Compound; Space group; Case; Theory; Remark; Result
zircon-type YVO4; -; -; r2SCANh; the highest of several in any direction; zone-centre longitudinal optic mode frequency 988 cm-1
(010)-oriented C10H8O6Zn surface; C2/c; 2 H termination above 2 O; r2SCAN+rVV10; -; γ_surf 0.35 J m⁻²
TaPt8; I4/mmm; -; r2SCAN; -; density of states at the Fermi level 0.86 per eV per atom
Co2PdPt4Cu; P4mm; -; r2SCAN with spin–orbit coupling; -; net spin magnetization 0.59 T
KTlCl4; I41/a; -; r2SCAN+rVV10; -; "band gap pressure coefficient -6.8 meV/GPa; theoretical V(dE_g/dV) 0.12 eV; theoretical hydrostatic deformation potential of the lowest direct gap (dE/d ln V) 0.12 eV; inverse volume compressibility 17.8 GPa"
BaCu2O3; Cmmm; -; r2SCAN; -; enthalpy of formation -1.49 eV per atom
Pt2Bi3Te; P21; -; r2SCAN+rVV10; -; "plasma frequency ωp 3.78 eV; r.m.s. Fermi speed 5.68 ×10⁵ m/s; ρ·λ 20.8 ×10⁻¹⁶ Ω m²; lowest plasma frequency ωp 3.42 eV; maximum Drude plasma frequency 3.96 eV; ρλ product along the best axis 18.3 ×10⁻¹⁶ Ω m²"
TaPdZn2; P4/mmm; neutral Pd-on-Ta antisite, 32-atom cell, from the pure elements; HSE06; doubtful: it includes the strain energy of another functional's geometry; E_f -0.58 eV
TaMnCoIr; Pmmm; -; r2SCAN; -; "DOS at EF with SOC 0.44 per eV per atom; SOC-corrected cohesive energy 5.82 eV per atom"
VNi2Rh5; Fmm2; -; r2SCAN; -; "Js 0.35 T; electron spin polarisation at εF -28 %"
VNiRuGa; I-4m2; -; r2SCAN; -; "interband contribution to ε2 at 0.5 eV 57; interband contribution to ε2 at 0.75 eV 43; interband contribution to ε2 at 1 eV 46; interband contribution to ε2 at 1.25 eV 37; interband contribution to ε2 at 1.5 eV 33; interband contribution to ε2 at 2 eV 38"
MgPdGa4; Cmcm; -; r2SCAN; -; enthalpy of formation -0.28 eV per atom
In0.3125Al0.6875As0.3125Sb0.6875/Al0.125Ga0.875As0.375Sb0.625 heterojunction on a (001) GaSb substrate; -; -; HSE06 with spin–orbit coupling; -; "electron barrier from the first layer into the second layer -0.601 eV; hole barrier from the first layer into the second layer -0.295 eV; theoretical energy gap of the first layer 1.338 eV; theoretical energy gap of the second layer 0.442 eV"
SrIn; Cmcm; -; r2SCAN; -; "C44 28.5 GPa; C55 32.0 GPa; C66 11.3 GPa"
K5AuP2; P6_3/mmc; p-type conduction; HSE06 with spin–orbit coupling; -; "thermoelectric power at 300 K and a carrier density of 1e+18 cm⁻³ 752 μV K⁻¹; thermoelectric power at 300 K and a carrier density of 1e+19 cm⁻³ 554 μV K⁻¹; thermoelectric power at 300 K and a carrier density of 1e+20 cm⁻³ 355 μV K⁻¹; thermoelectric power at 300 K and a carrier density of 1e+21 cm⁻³ 156 μV K⁻¹"
CdCoF6; R-3; -; r2SCAN+U; -; "electron DOS mass mde 15 m_0; effective density of states at the conduction band edge at 300 K 1.4e+21 cm^-3; CB1–CB2 separation within the CBM spin channel 0.35 eV; hole effective mass mh* 10 m_0; DOS effective mass m*_DOS (holes) 17 m_0; VB effective density of states at 300 K 1.7e+21 cm^-3"
SrZn2MnF8; I-4; -; r2SCAN+U; -; Curie–Weiss θ -0.45 K
ScGeTaO6; P4_2nm; -; HSE06; -; enthalpy of formation -2.74 eV per atom
ordered Mg0.75Hg0.25O; Imm2; -; PET-MAD-S 1.6+D3(BJ) (machine-learned potential); -; lowest q = 0 optical phonon frequency ν_opt (minus sign if imaginary) 57.21 cm-1
TlBa2NbO6; I4/m; -; r2SCAN; -; "mean on-site interatomic force constant (IFC) for Tl 231 N/m; mean on-site interatomic force constant (IFC) for Ba 89 N/m; mean on-site interatomic force constant (IFC) for Nb 414 N/m; mean on-site interatomic force constant (IFC) for O 146 N/m"
Ba8MgAu4; C2/m; -; r2SCAN; -; "C11 20.6 GPa; C12 13.3 GPa; C13 12.5 GPa; C22 26.7 GPa; C23 14.9 GPa; C33 27.4 GPa"
Y2Sc3; I4/mmm; -; r2SCAN; -; "ε1 at 633 nm -4.2; imaginary dielectric function ε2(633 nm) 13"
Sc5HfAl3; P6_3/mcm; -; r2SCAN; -; theoretical band gap with SOC 0.00 eV
Cu3MoO5(SO4); Pnma; -; r2SCAN+U; -; "dNN(S–O) 1.47 angstrom; dNN(Mo–O) 1.74 angstrom; dNN(Cu–O) 1.91 angstrom"